Computed values

Compound & Symmetry & System & Theory & Result \\
\hline
(010)-oriented K$_{2}$CuAs surface & #63 & 7.6 Å slab & DFT (PBE) & work function 1.75 eV \\
AgIn$_{3}$Se$_{5}$ & #21 & - & r2SCAN+rVV10 & density 5.56 g/cm³; energy above competing phases 9 meV/atom; cohesive energy 3.33 eV/atom \\